Calculated properties

PtIrNi in P3m1, No. 156
functional: PBEsol+DMFT
electronic heat capacity coefficient γ: 15.519 mJ/(mol K²)

Zr5TaSi4 in P4/m, No. 83
functional: r2SCAN meta-GGA
energy above hull: 7 meV/atom
cohesive energy: 6.41 eV/atom
states at Fermi level: 0.58 per eV per atom
unenhanced Sommerfeld coefficient: 13.6 mJ/(mol K²)
density: 6.85 g/cm³
formation energy with spin-orbit coupling: -0.898 eV/atom

HfZrTiTe6 in P3m1, No. 156
functional: PBEsol+DMFT
electronic heat capacity coefficient γ: 7.605 mJ/(mol K²)

YAu11Ga in C2/m, No. 12
functional: r2SCAN meta-GGA
energy above hull: 59 meV/atom
cohesive energy: 3.65 eV/atom
states at Fermi level: 0.32 per eV per atom
unenhanced Sommerfeld coefficient: 9.6 mJ/(mol K²)
density: 15.86 g/cm³
formation energy with spin-orbit coupling: -0.224 eV/atom

Sr5Pd2Ga in I4/mcm, No. 140
functional: r2SCAN meta-GGA
energy above hull: 0.0 meV/atom
cohesive energy: 2.98 eV/atom
states at Fermi level: 0.33 per eV per atom
unenhanced Sommerfeld coefficient: 6.24 mJ/(mol K²)
density: 4.60 g/cm³

dicobalt carbide (Co2C) in Pnnm, No. 58
functional: r2SCAN meta-GGA
isochoric heat capacity (50 K): 6.9 J/(mol K)
isochoric heat capacity (100 K): 25.2 J/(mol K)
isochoric heat capacity (200 K): 46.8 J/(mol K)
isochoric heat capacity (298 K): 57.9 J/(mol K)
isochoric heat capacity (600 K): 69.6 J/(mol K)
isochoric heat capacity (1000 K): 72.9 J/(mol K)

titanium(IV) selenide (TiSe2) in P63mc, No. 186
functional: PBEsol+DMFT
electronic heat capacity coefficient γ: 2.271 mJ/(mol K²)

MgZr3Rh4 in R-3m, No. 166
functional: r2SCAN meta-GGA
energy above hull: 37 meV/atom
cohesive energy: 5.89 eV/atom
states at Fermi level: 0.76 per eV per atom
unenhanced Sommerfeld coefficient: 14.32 mJ/(mol K²)
density: 8.60 g/cm³

Pb2MgSe3 in P-3m1, No. 164
functional: DFT (PBEsol)
lowest optical phonon at the zone centre (negative if imaginary): 50.77 cm⁻¹
mean linear thermal expansion coefficient at 300 K: 17.85 10⁻⁶/K
thermal expansion coefficient across the c axis at 300 K: 15.91 10⁻⁶/K
thermal expansion coefficient along the c axis at 300 K: 21.74 10⁻⁶/K
mean Grüneisen parameter at 300 K: 1.949
heat capacity at constant pressure at 300 K: 150.48 J/(mol K)

LaRhP2 in R-3m, No. 166
functional: r2SCAN meta-GGA
energy above hull: 90 meV/atom
cohesive energy: 5.25 eV/atom
states at Fermi level: 0.016 per eV per atom
unenhanced Sommerfeld coefficient: 0.16 mJ/(mol K²)
density: 6.74 g/cm³

Ti7Fe6 in R-3m, No. 166
functional: PBEsol+DMFT
electronic heat capacity coefficient γ: 73.74 mJ/(mol K²)

ScTaPd6 in P4/mmm
functional: r2SCAN meta-GGA
energy above hull: 10 meV/atom
cohesive energy: 5.26 eV/atom
states at Fermi level: 0.24 per eV per atom
unenhanced Sommerfeld coefficient: 4.56 mJ/(mol K²)
density: 11.65 g/cm³
formation energy with spin-orbit coupling: -0.687 eV/atom

Y2Rh2Cu in C2/c
functional: r2SCAN meta-GGA
energy above hull: 53 meV/atom
cohesive energy: 5.26 eV/atom
states at Fermi level: 0.45 per eV per atom
unenhanced Sommerfeld coefficient: 5.30 mJ/(mol K²)
density: 7.74 g/cm³

La2Ir3Ni in R-3m, No. 166
functional: PBEsol+DMFT
remark: doubtful: differences from other cells or methods may come from unequal k-meshes, smearings or other settings
electronic heat capacity coefficient γ: 10.164 mJ/(mol K²)

In3Sn in P4/mmm, No. 123
functional: r2SCAN meta-GGA
cohesive energy: 2.56 eV/atom
states at Fermi level: 0.47 per eV per atom
unenhanced Sommerfeld coefficient: 4.48 mJ/(mol K²)
density: 7.24 g/cm³
formation energy with spin-orbit coupling: 0.060 eV/atom

Cu13As2 in P-1
functional: r2SCAN meta-GGA
energy above hull: 48 meV/atom
cohesive energy: 3.71 eV/atom
states at Fermi level: 0.28 per eV per atom
unenhanced Sommerfeld coefficient: 9.8 mJ/(mol K²)
density: 8.83 g/cm³

SrTi4(AsO4)6 in R-3, No. 148
functional: r2SCAN meta-GGA
isochoric heat capacity (50 K): 105 J/(mol K)
isochoric heat capacity (100 K): 262 J/(mol K)
isochoric heat capacity (200 K): 494 J/(mol K)
isochoric heat capacity (298 K): 626 J/(mol K)
isochoric heat capacity (600 K): 784 J/(mol K)
isochoric heat capacity (1000 K): 836 J/(mol K)

CaAu2Al3 in C2/m, No. 12
functional: r2SCAN meta-GGA
energy above hull: 86 meV/atom
cohesive energy: 3.84 eV/atom
states at Fermi level: 0.39 per eV per atom
unenhanced Sommerfeld coefficient: 5.46 mJ/(mol K²)
density: 7.02 g/cm³
formation energy with spin-orbit coupling: -0.588 eV/atom

PdAu4Zn in C2/m, No. 12
functional: r2SCAN meta-GGA
energy above hull: 53 meV/atom
cohesive energy: 3.37 eV/atom
states at Fermi level: 0.31 per eV per atom
unenhanced Sommerfeld coefficient: 4.44 mJ/(mol K²)
density: 16.12 g/cm³
formation energy with spin-orbit coupling: -0.160 eV/atom

vanadium tetraphosphide (VP4) in C2/c, No. 15
functional: PBEsol+DMFT
electronic heat capacity coefficient γ: 8.735 mJ/(mol K²)

BaRh2SnGe in I4mm, No. 107
functional: r2SCAN meta-GGA
energy above hull: 6 meV/atom
cohesive energy: 4.75 eV/atom
states at Fermi level: 0.25 per eV per atom
unenhanced Sommerfeld coefficient: 2.95 mJ/(mol K²)
density: 7.74 g/cm³
formation energy with spin-orbit coupling: -0.736 eV/atom

Pt7Ga in Fm-3m, No. 225
functional: r2SCAN meta-GGA
energy above hull: 14 meV/atom
cohesive energy: 5.55 eV/atom
states at Fermi level: 1.25 per eV per atom
unenhanced Sommerfeld coefficient: 23.52 mJ/(mol K²)
density: 19.67 g/cm³
formation energy with spin-orbit coupling: -0.222 eV/atom

Nb6C3N2 in C2/m, No. 12
functional: PBEsol+DMFT
electronic heat capacity coefficient γ: 11.05 mJ/(mol K²)

Mg4Ni in I4/m, No. 87
functional: r2SCAN meta-GGA
energy above hull: 21 meV/atom
cohesive energy: 2.35 eV/atom
states at Fermi level: 0.33 per eV per atom
unenhanced Sommerfeld coefficient: 3.85 mJ/(mol K²)
density: 2.79 g/cm³

non-crystalline SiO2-doped Al2O3 (16.5 mol% SiO2)
functional: r2SCAN+rVV10
remark: a learned potential made the glass
vibrational entropy at 300 K: 1.55 k_B per atom
zero-point energy: 92.8 meV/atom

amorphous Ni68Si27W5
functional: r2SCAN meta-GGA
remark: a learned potential made the glass; some cells are partly ordered
vibrational entropy at 300 K: 3.36 k_B per atom
zero-point energy: 41.5 meV/atom

RuRh4In5 in P4/mmm, No. 123
functional: r2SCAN meta-GGA
energy above hull: 28 meV/atom
cohesive energy: 4.43 eV/atom
states at Fermi level: 0.32 per eV per atom
unenhanced Sommerfeld coefficient: 7.5 mJ/(mol K²)
density: 10.99 g/cm³

GaAl2P2Sb in Imm2, No. 44
functional: PET-OMAD-S (machine-learned potential)
lowest optical phonon at the zone centre (negative if imaginary): 70.41 cm⁻¹
mean linear thermal expansion coefficient at 300 K: 2.308 10⁻⁶/K
mean Grüneisen parameter at 300 K: 0.302
heat capacity at constant pressure at 300 K: 131.64 J/(mol K)
entropy at 298.15 K: 166.98 J/(mol K)

LiHoW2O8 in P2/c, No. 13
functional: r2SCAN meta-GGA
isochoric heat capacity (50 K): 41 J/(mol K)
isochoric heat capacity (100 K): 96 J/(mol K)
isochoric heat capacity (200 K): 176 J/(mol K)
isochoric heat capacity (298 K): 221 J/(mol K)
isochoric heat capacity (600 K): 274 J/(mol K)
isochoric heat capacity (1000 K): 289 J/(mol K)

La2YCoSn in P4/mmm, No. 123
functional: r2SCAN meta-GGA
energy above hull: 58 meV/atom
cohesive energy: 4.44 eV/atom
states at Fermi level: 0.51 per eV per atom
unenhanced Sommerfeld coefficient: 6.05 mJ/(mol K²)
density: 6.39 g/cm³
formation energy with spin-orbit coupling: -0.443 eV/atom

Ti2ScN in P63/mmc, No. 194, in the Zr2ScN lattice
functional: PBEsol+DMFT
electronic heat capacity coefficient γ: 22.188 mJ/(mol K²)

La8As3TeSe4 in R-3m, No. 166
functional: r2SCAN+rVV10
energy above hull: 16 meV/atom
cohesive energy: 5.61 eV/atom
states at Fermi level: 0.37 per eV per atom
unenhanced Sommerfeld coefficient: 13.9 mJ/(mol K²)
density: 6.29 g/cm³
formation energy with spin-orbit coupling: -2.089 eV/atom